Calculated properties

According to PBEsol, Pb1 Se1 Th1 (No. 129) has a 300 K nanowire resistivity for a square cross section 8 nm on a side of 29.2 μΩ cm.